At the r2SCAN+rVV10 shifted to the HSE06 gap level, Cs₂Pm₂PaSe₆ in C2/m, no. 12 shows a refractive index n (λ → ∞) of 2.17, an ε_inf of 4.70, a n(589 nm) of 2.39, a long-wavelength birefringence of 0.152, a birefringence at 589 nm of 0.347 and a direct absorption edge (α = 1 μm⁻¹) of 2.09 eV.

At the r2SCAN+rVV10 shifted to the HSE06 gap level, Rb₃Sc₂PuS₆ in C2/m, no. 12 shows a refractive index n (λ → ∞) of 2.18, an ε_inf of 4.74, a n(589 nm) of 2.29, a long-wavelength birefringence of 0.162, a birefringence at 589 nm of 0.225 and a direct absorption edge (α = 1 μm⁻¹) of 2.65 eV.

According to r2SCAN shifted to the HSE06 gap, NaMgAsO₄ in I4̄, no. 82 has a refractive index n (λ → ∞) of 1.54, an ε_inf of 2.38, a n(589 nm) of 1.56, a long-wavelength birefringence of 0.005, a birefringence at 589 nm of 0.005 and a constringence of 55.

According to r2SCAN shifted to the HSE06 gap, YZnSbO in P4/nmm, no. 129 has a refractive index n (λ → ∞) of 3.26, an ε_inf of 10.6, a n(589 nm) of 3.84, a long-wavelength birefringence of 0.106, a birefringence at 589 nm of 0.308 and a direct absorption edge (α = 1 μm⁻¹) of 2.20 eV.

According to r2SCAN+rVV10 shifted to the HSE06 gap, CdIn₂Cl₂F₂ in C2/m, no. 12 has a refractive index n (λ → ∞) of 2.08, an ε_inf of 4.32, a n(589 nm) of 2.21, a long-wavelength birefringence of 0.173, a birefringence at 589 nm of 0.254 and a constringence of 10.

At the r2SCAN+rVV10 shifted to the HSE06 gap level, Ag₃CuIn₄Te₈ in P4̄, no. 81 shows a refractive index n (λ → ∞) of 3.07, an ε_inf of 9.44, a n(589 nm) of 3.77, a long-wavelength birefringence of 0.018, a birefringence at 589 nm of 0.066 and a direct absorption edge (α = 1 μm⁻¹) of 1.03 eV.

At the r2SCAN+rVV10 shifted to the HSE06 gap level, KThBr₅ in Cmcm, no. 63 shows a refractive index n (λ → ∞) of 1.85, an ε_inf of 3.43, a n(589 nm) of 1.90, a long-wavelength birefringence of 0.051, a birefringence at 589 nm of 0.057 and a constringence of 26.

At the r2SCAN+rVV10 shifted to the HSE06 gap level, C₁₀H₁₂CdN₁₀O₄S₂ in P2₁/c, no. 14 shows a refractive index n (λ → ∞) of 1.71, an ε_inf of 2.94, a n(589 nm) of 1.74, a long-wavelength birefringence of 0.234, a birefringence at 589 nm of 0.256 and a constringence of 36.

At the r2SCAN shifted to the HSE06 gap level, Ag₆SeSF₂ in P1, no. 1 shows a refractive index n (λ → ∞) of 2.64, an ε_inf of 6.98, a n(589 nm) of 3.10, a long-wavelength birefringence of 0.156, a birefringence at 589 nm of 0.361 and a direct absorption edge (α = 1 μm⁻¹) of 1.90 eV.

According to r2SCAN+rVV10 shifted to the HSE06 gap, C₃H₈ClNO₂ in P2₁2₁2₁, no. 19 has a refractive index n (λ → ∞) of 1.54, an ε_inf of 2.37, a n(589 nm) of 1.55, a long-wavelength birefringence of 0.018, a birefringence at 589 nm of 0.019 and a constringence of 59.

According to r2SCAN+rVV10 shifted to the HSE06 gap, KGdS2 in R-3m has a refractive index n (λ → ∞) of 2.18, an ε_inf of 4.76, a n(589 nm) of 2.29, a long-wavelength birefringence of 0.115, a birefringence at 589 nm of 0.148 and a constringence of 14.

At the r2SCAN+rVV10 shifted to the HSE06 gap level, KEuBr₃ in R3̄, no. 148 shows a refractive index n (λ → ∞) of 1.65, an ε_inf of 2.73, a n(589 nm) of 1.68, a long-wavelength birefringence of 0.016, a birefringence at 589 nm of 0.021 and a constringence of 29.

At the r2SCAN+rVV10 shifted to the HSE06 gap level, CaSbS2Br in C2/m shows a refractive index n (λ → ∞) of 2.50, an ε_inf of 6.24, a n(589 nm) of 2.71, a long-wavelength birefringence of 0.354, a birefringence at 589 nm of 0.500 and a direct absorption edge (α = 1 μm⁻¹) of 2.67 eV.

According to r2SCAN shifted to the HSE06 gap, Pb₄HgF₁₀ in R3̄m, no. 166 has a refractive index n (λ → ∞) of 1.80, an ε_inf of 3.23, a n(589 nm) of 1.83, a long-wavelength birefringence of 0.016, a birefringence at 589 nm of 0.019 and a constringence of 33.

According to r2SCAN+U+rVV10 shifted to the HSE06 gap, MoOF in P3m1, no. 156 has a refractive index n (λ → ∞) of 2.09, an ε_inf of 4.35, a n(589 nm) of 2.17, a long-wavelength birefringence of 0.253, a birefringence at 589 nm of 0.289 and a constringence of 13.

According to r2SCAN+rVV10 shifted to the HSE06 gap, CaSnSeS in Pmm2, no. 25 has a refractive index n (λ → ∞) of 3.95, an ε_inf of 15.6, a n(589 nm) of 3.65, a long-wavelength birefringence of 0.646, a birefringence at 589 nm of 0.795 and a direct absorption edge (α = 1 μm⁻¹) of 0.42 eV.